At the DFT-PBE level, Ga2PtIrY (No. 129) shows a volume of the unit cell (10 atoms) of 186.4 Å³.

At the BEEF-vdW level, Ti4C2SnPb (No. 10) shows a volume of the unit cell of 125.6 Å³ and a number of formula units Z of 1.

At the MACE-MPA-0 (machine-learned potential) level, ZnMg2SSe2 (No. 44) shows a volume of the unit cell (12 atoms) of 296.5 Å³ and a volume per atom of 24.71 Å³.

At the r2SCAN-L level, GaPtMgCaO6 (No. 146) shows a volume of the unit cell (hexagonal axes) of 332.0 Å³ and a number of formula units Z of 3.

According to r2SCAN+rVV10, Li2SrSnO4 (I-42m) has a volume of the unit cell of 200.2 Å³, a number of atoms in the cell of 16 and a volume per atom of 12.51 Å³.

According to DFT (r2SCAN), Zn2PdTi (No. 225) has a volume of the unit cell of 230.0 Å³, a number of atoms in the cell of 16 and a volume per atom of 14.38 Å³.

At the DFT-PBE level, CuPdLi (No. 65) shows a volume of the unit cell of 158.6 Å³ and a number of formula units Z of 4.

According to HISS, Zn6IrCaBa (No. 156) has a volume of the unit cell (9 atoms) of 183.7 Å³.

At the DFT-PBEsol level, Cu2SiS3 (No. 36) shows a volume of the unit cell (24 atoms) of 409.4 Å³.

According to DFT (r2SCAN), GaNiMn (No. 194) (remark: doubtful) has a volume of the unit cell (Z = 2) of 77.82 Å³.

According to DFT-PBEsol, In2ScLaN4 (No. 65) has a volume of the unit cell of 217.0 Å³ and a number of atoms in the cell of 16.

At the DFT-PBEsol level, ordered Al0.5Ga0.5As (No. 8) shows a volume of the unit cell of 184.0 Å³, a number of atoms in the cell of 8 and a volume per atom of 23.00 Å³.

According to DFT-PBEsol, Fe3NbTe4 (No. 215) has a volume of the unit cell (8 atoms) of 195.9 Å³.

According to r2SCAN+rVV10, C7H7AsO4 (No. 14) has a volume of the unit cell of 749.4 Å³ and a number of formula units Z of 4.

At the PET-OMat-S (machine-learned potential) level, NiCuZn2 (Pmmm) shows a volume of the unit cell (4 atoms) of 49.87 Å³ and a volume per atom of 12.47 Å³.

At the DFT (r2SCAN) level, RhLaSb (No. 62) shows a volume of the unit cell (12 atoms) of 282.4 Å³.